DFT results

AgMg2InTe4 (space group I-42m), samarium substitutional on silver, in the growth limit that most favours this defect by r2SCAN+rVV10 with HSE06 band edges (remark: further charges may be stable) => E_form (EF at midgap) 2.12 eV
BaGaBO3F2 (space group No. 176), V_F defect, in the growth that favours it most by r2SCAN with HSE06 band edges => E_form (EF at midgap) 0.04 eV
CaIn2F8 (space group C2/m), F vacancy, site 4i at 0.19 0 0.81, in the growth that favours it most by r2SCAN with HSE06 band edges => E_form (EF at midgap) -0.80 eV
AlInSb2 (space group No. 115), H_i defect, in the growth that favours it most by r2SCAN+rVV10 with HSE06 band edges => E_form (EF at midgap) 1.67 eV
TbPtSb (space group F-43m), Pt vacancy, in the growth that favours it most by r2SCAN with HSE06 band edges => E_form (EF at midgap) 0.45 eV
BiHSe2O6 (space group No. 9), V_O defect, site 4a at 0.22 0.33 0.62, in the growth that favours it most by r2SCAN+rVV10 with HSE06 band edges (remark: further charges may be stable) => E_form (EF at midgap) 1.35 eV
AlIn2N3 (space group No. 36), V_Al defect, in equilibrium with the phases into which the crystal would decompose by r2SCAN with HSE06 band edges (remark: further charges may be stable) => E_form (EF at midgap) 5.04 eV
sinoite (Si2ON2), Cr_i defect, in the growth that favours it most by r2SCAN with HSE06 band edges => E_form (EF at midgap) 2.66 eV
Y4Si2O7S3 (space group No. 141), Mg_Y defect, site 16h at 0 0.01 0.34, in the growth that favours it most by r2SCAN with HSE06 band edges (remark: further charges may be stable) => E_form (EF at midgap) 0.38 eV
BiAgCa2S4 (space group No. 42), Sr_Ag defect, in the growth that favours it most by r2SCAN with HSE06 band edges => E_form (EF at midgap) 0.11 eV
KPaAs2O8 (space group No. 164), V_O defect, site 2d at 1/3 2/3 0.01, in the growth that favours it most by r2SCAN with HSE06 band edges (remark: further charges may be stable; The perfect crystal gains by a distortion that a defect or a carrier set off in another calculation, so it is probably unstable at 0 K, and these numbers are for the undistorted form; Its formation energy is below zero at every Fermi level, so either the crystal takes up this defect in bulk, or a competing phase that would limit it isn't listed) => E_form (EF at midgap) -0.39 eV
ZrS2 (space group P63mc), Tb on Zr's site, in the growth that favours it most by r2SCAN+rVV10 with HSE06 band edges => E_form (EF at midgap) 1.18 eV
Li3NaSiO4 (space group No. 88), P_Si defect, in the growth that favours it most by r2SCAN with HSE06 band edges (remark: further charges may be stable) => E_form (EF at midgap) -0.49 eV
AgNa3O2 (space group No. 72), Ca_Na defect, site 4a at 0 0 0.25, in the growth that favours it most by r2SCAN with HSE06 band edges (remark: further charges may be stable) => E_form (EF at midgap) 1.44 eV
CdAl4As4Se (space group R3m), O on As's site, site 3a at 0 0 0.05, in the growth that favours it most by r2SCAN with HSE06 band edges => E_form (EF at midgap) 2.88 eV
Rh2O3(II)-type Al2O3, Mg_Al defect, in the growth that favours it most by r2SCAN with HSE06 band edges (remark: further charges may be stable) => E_form (EF at midgap) 1.55 eV